Calculated properties

Within DFT-HSE06, a sheet of PdN2O6 (P21/c) (2 layers) is found to have a calculated minimum vertical band gap of 3.585 eV and an orientationally averaged effective hole mass (harmonic average) of 2.994 m₀.
Within r2SCAN+rVV10, melt-quenched amorphous W0.4Pb0.36Te0.24Ox (remark: a learned potential made the glass) is found to have a mass per unit volume of 7.089 g cm⁻³, a modulus of elasticity of 37.6 GPa, an average cation coordination of 5.35, a mean bond length of 2.179 Å and a ΔE_form of -1.82 eV/atom.
Within r2SCAN+rVV10 shifted to the HSE06 gap, Na5SbS4Br2 (No. 38) is found to have a n (E ∥ a, λ = 589 nm) of 1.91, a refractive index at 589 nm for light polarized along b of 1.95 and a n_c(589 nm) of 1.97.
Within DFT-r2SCAN, Co5MgSc2B2 (No. 127) is found to have an E_f of -0.32 eV/atom.